crystal, space group, case, theory, result
CsBeBrCl₂, #9, -2.4% uniaxial strain along [100], r²SCAN, lowest optical phonon at the zone centre (negative if imaginary) 30.23 cm⁻¹; mean electronic relative permittivity 2.585; long-wavelength refractive index (mean over directions) 1.608
palladium platinum chloride PdPtCl₆, #148, -, PET-MAD-S 1.6 (machine-learned potential), lowest optical phonon at the zone centre (negative if imaginary) 116.2 cm⁻¹
Fe₇Al₂ intermetallic, #164, +2.4% biaxial strain in the (0001) plane, r²SCAN, lowest optical phonon at the zone centre (negative if imaginary) 99.16 cm⁻¹
barium lanthanum titanium oxide BaLa₂TiO₆, #146, -, MACE-MPA-0+D3(BJ) (machine-learned potential), lowest optical phonon at the zone centre (negative if imaginary) 82.91 cm⁻¹
CrRh intermetallic, #51, -, SevenNet-l3i5 (machine-learned potential), lowest optical phonon at the zone centre (negative if imaginary) 79.63 cm⁻¹
strontium silver lead sulfide SrAg₂PbS₄, #121, +1.5% uniaxial strain along [100], r²SCAN, lowest optical phonon at the zone centre (negative if imaginary) 60.20 cm⁻¹
ScTiW intermetallic, #74, -, PET-OMat-S (machine-learned potential), lowest optical phonon at the zone centre (negative if imaginary) -64.97 cm⁻¹
V6Pd2CuAu, Amm2, -1% uniaxial strain along [001], PBEsol, lowest optical phonon at the zone centre (negative if imaginary) 72.30 cm⁻¹
Zr4Cu3In, P4/mmm, -, SevenNet-0 (machine-learned potential), lowest optical phonon at the zone centre (negative if imaginary) 62.75 cm⁻¹
KNa2LaI6, R3, "+1.5% biaxial strain in the (0001) plane, other dimensions held", r²SCAN, lowest optical phonon at the zone centre (negative if imaginary) 31.55 cm⁻¹; mean electronic relative permittivity 3.165; long-wavelength refractive index (mean over directions) 1.779; birefringence (extraordinary less ordinary index) -0.001
barium strontium niobium oxide Ba₃SrNb₂O₉, #164, "-4.5% biaxial strain in the (10-10) plane, other dimensions held", SevenNet-0 (machine-learned potential), lowest optical phonon at the zone centre (negative if imaginary) -127.1 cm⁻¹
Ta₄ON, #119, -, SevenNet-l3i5 (machine-learned potential), lowest optical phonon at the zone centre (negative if imaginary) -51.91 cm⁻¹
ordered Sr₀.₂Ca₀.₈O, #12, +1.6% biaxial strain in the (001) plane, r²SCAN, lowest optical phonon at the zone centre (negative if imaginary) 127.9 cm⁻¹; mean electronic relative permittivity 3.518; long-wavelength refractive index (mean over directions) 1.876
ZrSn2S2Se4, P3m1, "+2.4% uniaxial strain along [0001], other dimensions held", HSE06+D3(BJ), lowest optical phonon at the zone centre (negative if imaginary) 21.54 cm⁻¹
rubidium sodium hydride RbNa₂H₃, #71, -, PBEsol, lowest optical phonon at the zone centre (negative if imaginary) 74.05 cm⁻¹; mean electronic relative permittivity 3.099; long-wavelength refractive index (mean over directions) 1.760
ordered Hg₀.₂Zn₀.₈Te, #160, "+3% uniaxial strain along [1-100], other dimensions held", r²SCAN, lowest optical phonon at the zone centre (negative if imaginary) 21.72 cm⁻¹
La2GaAl2Ge, P-6m2, +1% biaxial strain in the (0001) plane, SevenNet-0 (machine-learned potential), lowest optical phonon at the zone centre (negative if imaginary) 53.44 cm⁻¹
rhenium nitride Re₃N, #187, -, r²SCAN, lowest optical phonon at the zone centre (negative if imaginary) 126.0 cm⁻¹
SrLaAgSn intermetallic, #216, -, MACE-MPA-0 (machine-learned potential), lowest optical phonon at the zone centre (negative if imaginary) 60.57 cm⁻¹
In₅Al₂As₄P₃, #160, +2.25% shear strain between [1-100] and [0001], PBEsol, lowest optical phonon at the zone centre (negative if imaginary) 27.30 cm⁻¹
yttrium silver oxide Y₃AgO₆, #10, on the lattice of La3AgO6, r²SCAN, lowest optical phonon at the zone centre (negative if imaginary) -130.0 cm⁻¹
In₄Sb₃Bi, #38, -, PET-MAD-S 1.6 (machine-learned potential), lowest optical phonon at the zone centre (negative if imaginary) 32.25 cm⁻¹
Al3BN2P2, P-4m2, -, BEEF-vdW, lowest optical phonon at the zone centre (negative if imaginary) 177.5 cm⁻¹
scandium hafnium vanadium phosphide ScHfV₂P₂, #107, -, r²SCAN, lowest optical phonon at the zone centre (negative if imaginary) 149.2 cm⁻¹
germanium ditelluride, #43, -3% biaxial strain in the (001) plane, PET-OMat-S+D3(BJ) (machine-learned potential), lowest optical phonon at the zone centre (negative if imaginary) 16.01 cm⁻¹
ordered KAuSe₁.₅S₀.₅, #38, on the lattice of Rb2Au2Se3S, PBEsol, lowest optical phonon at the zone centre (negative if imaginary) 13.77 cm⁻¹
AlRuPdIn intermetallic, #216, -, HISS+SOC, lowest optical phonon at the zone centre (negative if imaginary) 169.7 cm⁻¹
WVS₃Se, #156, -, rVV10, lowest optical phonon at the zone centre (negative if imaginary) 27.71 cm⁻¹
La4Se5S, Pm, -, PET-MAD-S 1.6 (machine-learned potential), lowest optical phonon at the zone centre (negative if imaginary) 47.86 cm⁻¹
Nb₃Mo intermetallic, #71, -, r²SCAN, lowest optical phonon at the zone centre (negative if imaginary) 167.0 cm⁻¹
Ti₂Rh intermetallic, #139, "-3.6% biaxial strain in the (001) plane, other dimensions held", SG4, lowest optical phonon at the zone centre (negative if imaginary) 207.5 cm⁻¹
BaAg2Br8, I422, +2% uniaxial strain along [110], SOGGA, lowest optical phonon at the zone centre (negative if imaginary) 34.54 cm⁻¹